First-principles data

## GaPSeS<sub>3</sub> (P1, no. 1), F<sub>Se</sub>
r²SCAN with HSE06 band edges results
zero phonon line (electron capture at charge 0): 1.68 eV
relaxation energy (electron capture at charge 0): 0.91 eV
mean phonon energy (electron capture at charge 0): 37 meV
lower bound on the Huang Rhys factor (electron capture at charge 0): 25.0
classical barrier to nonradiative capture (electron capture at charge 0): 0.16 eV
emission peak if radiative (electron capture at charge 0): 0.77 eV

## CrSnTaO6 (P-31c)
r²SCAN+U results
log moment slope with log volume: 0.23
hydrostatic bulk modulus: 192 GPa

## In2AsS (P4/mmm)
r²SCAN+rVV10 results
theoretical band gap: 0.00 eV

## C<sub>32</sub>H<sub>24</sub>N<sub>2</sub>O<sub>2</sub> (C2, no. 5)
r²SCAN+rVV10 results
electron mass (along b): 3.4 m_e
electron mass (at 11° from the normal to the ab plane): 12 m_e

## Hg2Sn2STe3 (Pmmm)
GAM results
volume: 32.1 Å³/atom

## Y<sub>2</sub>CoC (Immm, no. 71), (105) facet, top layer Y, then CoC
r²SCAN+rVV10 results
outer atoms move out from slab middle (Y): -0.06 Å

## CsPbF<sub>3</sub>(110) (Pm-3m)/GaBO<sub>3</sub>(10-14) (R-3c) heterojunction
r²SCAN+rVV10 with HSE06 band edges results
valence offset (film less substrate): 2.63 eV

## NH<sub>4</sub>Ga(NH<sub>3</sub>)F<sub>4</sub> (C2/m, no. 12), negative charge carriers (e⁻)
r²SCAN with spin–orbit coupling results
Seebeck coefficient at 300 K (doping 1e+18 per cm³): -407 μV/K
Seebeck coefficient at 300 K (doping 1e+19 per cm³): -216 μV/K
Seebeck coefficient at 300 K (doping 1e+20 per cm³): -70 μV/K

## Na2NpSe3 (C2/m)
r²SCAN+rVV10 results
energy above hull: 0.0 meV/atom
cohesive energy: 4.11 eV/atom
density: 5.61 g/cm³
formation energy with spin-orbit coupling: -1.558 eV/atom

## Bi2OS2 (P4/nmm)
r²SCAN+rVV10 shifted to the HSE06 gap results
theoretical onset above band gap: 0.00 eV
onset of direct absorption at 10 per μm: 1.75 eV
direct absorption at 589 nm: 29 per μm
efficiency of an ideal solar cell 0.5 μm thick by direct absorption: 32.7 %

## Eu<sub>2</sub>AtBr<sub>3</sub> (P6<sub>3</sub>mc, no. 186)
r²SCAN+rVV10 results
band centre from the valence band top (filled shells, Br 4p): -4.74 eV

## Sc<sub>3</sub>FeIn<sub>3</sub>Ge<sub>2</sub> (P-62m, no. 189)
DFT-r2SCAN results
theoretical band gap: 0.00 eV